Calculated properties

Compound  Space group  Case  Method  Remark  Result
Cu2ScInO4  P-3m1  Mg_{Cu} center, at the defect's most favorable μ limit  r2SCAN with HSE06 band edges  further charges may be stable  formation energy with Fermi level at valence band top (charge +1) 0.95 eV; formation energy with Fermi level at valence band top (charge 0) 2.99 eV
Na5AgAs2  P6_3/mmc  -  r2SCAN+rVV10  elastically unstable  density 3.13 g/cm³
Sr7Ga16PoTe16Se16  P1  -  HSEsol  -  energy of formation -0.94 eV/atom
a-Si2N2O  -  N_{O} center, site average at E_F = E_v, μ values from the N2 and O2 molecules  HSE06  this method failed its lab check in oxides; a learned potential made the glass  formation energy (charge +1) 4.38 eV; formation energy (charge 0) 4.99 eV; formation energy (charge -1) 6.42 eV
CaTl2CdF6  P4/mmm  under an applied pressure of 3 GPa  SevenNet-0 (machine-learned potential)  -  volume 17.4 Å³/atom
KMnF3  Pnma  Fe_{Mn} center, 1 out of 8  r2SCAN+rVV10  not the ground state; doubtful: it includes the strain energy of another functional's geometry  substitution energy 1.68 eV
Y4GeTeS2  P2/m  -  r²SCAN  -  resistivity times mean free path along worst axis 36.1 ×10⁻¹⁶ Ω m²
Rb6IrF12  R-3  -  r²SCAN  -  sizes of spin moments (with spin-orbit coupling, Ir) 0.82 μB; sizes of spin moments (with spin-orbit coupling, F) 0.12 μB; net spin moment (with spin-orbit coupling) 2.75 μB per formula unit